Computed values

| compound | space group | functional | result |
|---|---|---|---|
| spinel ZnGa2O4 | Fd-3m, No. 227 | GFN1-xTB (tight binding) | unit cell volume 654.4 Å³; number of atoms in the cell 56 |
| Ba2InO3F | I4mm, No. 107 | r²SCAN+rVV10 | unit cell volume (Z = 2) 237.9 Å³ |